With r2SCAN+rVV10, we obtain for a (0 0 1)-oriented surface of Ba-Ag-Au-Bi compound BaAgAuBi$_{2}$ (space group P2$_{1}$/m) (top layer Ba, then Bi) a work function φ of 2.66 eV.
With r2SCAN, we obtain for a (1 1 0)-oriented surface of beta-brass (CuZn) (top layer CuZn, then CuZn) a work function φ of 4.78 eV.
Calculations on a (1 0 0)-oriented surface of calcium manganese iron germanide (CaMnFeGe$_{2}$) (space group I$\bar{4}$m2) (slab thickness = 5.8 Å) with r2SCAN yield a work function φ of 3.86 eV.
With r2SCAN, we obtain for a (1 1 3)-oriented surface of TiGeSb (space group P4/nmm) a work function φ of 4.59 eV.
Calculations on a (0 0 1)-oriented surface of Cs-Hg compound Cs$_{3}$Hg$_{4}$ (space group Immm) with r2SCAN+rVV10 yield a work function φ of 1.81 eV.
Calculations on a (1 1 0)-oriented surface of Ba-Pt-Al compound BaPtAl$_{3}$ (space group I4mm) with r2SCAN yield a work function φ of 3.23 eV.
Calculations on a (1 3 0)-oriented surface of barium bismuth oxide (Ba$_{3}$Bi$_{2}$O) (space group Cmcm) with r2SCAN+rVV10 yield a work function φ of 3.42 eV.
Calculations on a (11$\bar{2}$0)-oriented surface of Y$_{2}$Cu$_{2}$GeSn (space group P3m1) (slab thickness = 6.5 Å) with BEEF-vdW yield a work function φ of 4.28 eV.
With WC, we obtain for the (100) surface of Au4Cu3 (space group I4/mmm) (4.4 Å film) a work function φ of 4.70 eV.
With r2SCAN, we obtain for a (21$\bar{3}$1)-oriented surface of Y-Co-Ni compound YCo$_{3}$Ni$_{2}$ (space group P6/mmm) a work function φ of 3.94 eV.
Calculations on the (11-20) surface of PtTe8 (space group R-3) with r2SCAN+rVV10 yield a work function φ of 4.82 eV.
Calculations on the (0001) surface of Ta5N6 (space group P63/mcm) (ending in half a plane of Ta over 3 N) with r2SCAN yield a work function φ of 3.80 eV.
With r2SCAN, we obtain for the (131) surface of Hf3SiN (space group Cmcm) a work function φ of 3.76 eV.
Calculations on a (1 1 0)-oriented surface of Mg-Ta-Rh compound MgTaRh$_{2}$ (space group P4/mmm) (slab thickness = 4.3 Å) with r2SCAN yield a work function φ of 4.23 eV.
With HISS, we obtain for the (11-20) surface of Mg6Pd2Zn (space group P-3m1) (6.9 Å film) a work function φ of 3.90 eV.
With v2-sregTM, we obtain for a (0 0 1)-oriented surface of tantalum cobalt boride (TaCo$_{2}$B$_{4}$) (space group Immm) (slab thickness = 12.4 Å) a work function φ of 5.07 eV.
With r2SCAN, we obtain for the (3-2-12) surface of V6Mo (space group R-3) a work function φ of 3.89 eV.
Calculations on a (0 0 1)-oriented surface of europium iridium silicide (EuIrSi$_{3}$) (space group I4mm) (top layer half a layer of Eu, then Ir) with r2SCAN yield a work function φ of 2.55 eV.
With r2SCAN, we obtain for a (0 0 1)-oriented surface of La-Ti-Ir compound LaTi$_{2}$Ir$_{2}$ (space group I4/mmm) (top layer La, then Ir) a work function φ of 2.45 eV.
Calculations on a (3 1 0)-oriented surface of Sr-Hg compound Sr$_{3}$Hg$_{2}$ (space group P4/mbm) (top layer Hg, then Sr) with r2SCAN yield a work function φ of 2.75 eV.
Calculations on the (100) surface of LaCrSb3 (space group Pbcm) (ending in 1.5 Sb (out of 2 Sb) over La) with r2SCAN+rVV10 yield a work function φ of 5.05 eV.
With r2SCAN, we obtain for a (0 1 0)-oriented surface of scandium zirconium nitride (Sc$_{2}$ZrN$_{3}$) (space group Immm) a work function φ of 2.07 eV.
With N12, we obtain for a (0 0 1)-oriented surface of calcium silver gallium nitride (Ca$_{2}$AgGaN) (space group P2$_{1}$/m) (slab thickness = 22.1 Å) a work function φ of 2.33 eV.
With r2SCAN, we obtain for a (0 0 1)-oriented surface of W$_{3}$Al$_{2}$GeSi$_{3}$ (space group C2) a work function φ of 4.35 eV.
Calculations on a (1 1 0)-oriented surface of β-cobalt monoaluminide with r2SCAN yield a work function φ of 4.99 eV.
Calculations on a 2D slab of Ti$_{2}$CF$_{2}$ MXene (2-layer stack) with rVV10 yield a work function φ of 4.90 eV.
Calculations on the (201) surface of Ta3Be2 (space group P4/mbm) with r2SCAN yield a work function φ of 4.74 eV.
With r2SCAN, we obtain for a (11$\bar{2}$0)-oriented surface of Ni-Ga compound Ni$_{2}$Ga (space group P6$_{3}$/mmc) (without spin polarization) a work function φ of 4.91 eV.
With r2SCAN+rVV10, we obtain for a (1 1 0)-oriented surface of thallium platinum selenide (Tl$_{2}$PtSe$_{2}$) (space group Pbam) a work function φ of 3.47 eV.
With BLYP, we obtain for the (001) surface of Ti3Rh2Pt2 (space group C2/m) (18.8 Å film) a work function φ of 4.12 eV.
With r2SCAN, we obtain for a (1 0 0)-oriented surface of FeB-type YCu (top layer Y, then Cu) a work function φ of 2.58 eV.
Calculations on a (1 1 0)-oriented surface of scandium titanium arsenide (Sc$_{2}$TiAs$_{3}$) (space group I4/mmm) (slab thickness = 10.6 Å) with WC yield a work function φ of 3.90 eV.